{"formula": "Cu3Ag", "sg": "P4/nmm, tetragonal", "xc": "DFT (r2SCAN)", "highest mode slope [cm-1/GPa]": 3.5, "highest mode Gruneisen parameter": 1.98, "least Gruneisen parameter of modes from 50 cm-1": 1.94, "bulk modulus [GPa]": 140}
{"formula": "Sc6Ru7Al16", "sg": "Fm-3m, cubic", "xc": "DFT (r2SCAN)", "highest mode slope [cm-1/GPa]": 4.8, "highest mode Gruneisen parameter": 1.76, "least Gruneisen parameter of modes from 50 cm-1": 1.1, "bulk modulus [GPa]": 139}
{"formula": "ZrNiAl", "sg": "P-62m, hexagonal", "xc": "DFT (r2SCAN)", "highest mode slope [cm-1/GPa]": 3.9, "highest mode Gruneisen parameter": 1.70, "least Gruneisen parameter of modes from 50 cm-1": 1.44, "bulk modulus [GPa]": 148}
{"formula": "Zr5Sn3Si", "sg": "P63/mcm", "xc": "DFT (r2SCAN)", "highest mode slope [cm-1/GPa]": 3.4, "highest mode Gruneisen parameter": 1.07, "least Gruneisen parameter of modes from 50 cm-1": 0.9, "bulk modulus [GPa]": 116}
{"formula": "V2O3", "sg": "C2/c", "lab value": "V2O3 (α-Al2O3 type (trigonal), R-3c): bulk modulus 165.79 GPa (single crystal, 273 K, isothermal, Hill average, ultrasonic pulse)", "xc": "r²SCAN+U", "highest mode slope [cm-1/GPa]": 4.0, "highest mode Gruneisen parameter": 1.33, "least Gruneisen parameter of modes from 50 cm-1": -0.56, "bulk modulus [GPa]": 215}
{"formula": "MgBeTe2", "sg": "I-42d", "xc": "r²SCAN+rVV10", "highest mode slope [cm-1/GPa]": 12.6, "highest mode Gruneisen parameter": 1.34, "least Gruneisen parameter of modes from 50 cm-1": -1.1, "bulk modulus [GPa]": 48}
{"formula": "Chevrel-phase Mo3S4", "xc": "DFT (r2SCAN)", "highest mode slope [cm-1/GPa]": 1.3, "highest mode Gruneisen parameter": 0.23, "least Gruneisen parameter of modes from 50 cm-1": 0.12, "bulk modulus [GPa]": 72}
{"formula": "orthorhombic platinum monogermanide", "xc": "DFT (r2SCAN)", "highest mode slope [cm-1/GPa]": 1.9, "highest mode Gruneisen parameter": 1.23, "least Gruneisen parameter of modes from 50 cm-1": 1.23, "bulk modulus [GPa]": 160}
{"formula": "YAg3P2S8", "sg": "C2/c", "xc": "DFT (r2SCAN)", "highest mode slope [cm-1/GPa]": 5.9, "highest mode Gruneisen parameter": 0.40, "least Gruneisen parameter of modes from 50 cm-1": 0.21, "bulk modulus [GPa]": 39}
{"formula": "AgCu2PS4", "sg": "Pmn2_1, orthorhombic", "xc": "DFT (r2SCAN)", "highest mode slope [cm-1/GPa]": 7.3, "highest mode Gruneisen parameter": 1.13, "least Gruneisen parameter of modes from 50 cm-1": -0.2, "bulk modulus [GPa]": 77}
{"formula": "B11 ZrAg", "xc": "DFT (r2SCAN)", "highest mode slope [cm-1/GPa]": 2.7, "highest mode Gruneisen parameter": 1.46, "least Gruneisen parameter of modes from 50 cm-1": 1.46, "bulk modulus [GPa]": 115}
{"formula": "BaNiGe", "sg": "Pnma, orthorhombic", "xc": "DFT (r2SCAN)", "highest mode slope [cm-1/GPa]": 5.6, "highest mode Gruneisen parameter": 0.80, "least Gruneisen parameter of modes from 50 cm-1": -0.2, "bulk modulus [GPa]": 45}